DFT results

Calculations on Ag2Zn5Ga in I4mm with r2SCAN yield an Ag-site V_zz of 0.58 ×10²¹ V/m², a η of the EFG at Ag of 0.99, a Ga-site V_zz of -4.94 ×10²¹ V/m², a η of the EFG at Ga of 0.00, an abs(C_Q) for Ga of 20.4 MHz and a highest nuclear quadrupole resonance frequency of gallium of 10.2 MHz.
With r2SCAN, we obtain for InGaSn in Fmmm an In-site V_zz of -1.78 ×10²¹ V/m², a η of the EFG at In of 0.42, an abs(C_Q) for In of 33.2 MHz, a highest nuclear quadrupole resonance frequency of indium of 5.45 MHz, a Ga-site V_zz of 2.05 ×10²¹ V/m² and a η of the EFG at Ga of 0.58.
Calculations on CuI3NaTl in P2_1/m with r²SCAN+rVV10 yield a Cu-site V_zz of -0.74 ×10²¹ V/m², a η of the EFG at Cu of 0.31, an abs(C_Q) for Cu of 3.92 MHz and a highest nuclear quadrupole resonance frequency of copper of 1.99 MHz.
Calculations on C2InPZr4 in P-6m2 with r2SCAN yield an In-site V_zz of -26.8 ×10²¹ V/m², a η of the EFG at In of 0.00, an abs(C_Q) for In of 499 MHz, a highest nuclear quadrupole resonance frequency of indium of 83.2 MHz, a C-site V_zz of 0.23 ×10²¹ V/m² and a η of the EFG at C of 0.00.